{"compound": "Sb2ScV2Zr", "space_group": "I4mm", "method": "r2SCAN", "mean imaginary part of the interband dielectric function from 800 to 2500 nm": 27}
{"compound": "RuSb2Zr6", "space_group": "P-62m", "method": "r2SCAN", "mean imaginary part of the interband dielectric function from 800 to 2500 nm": 37}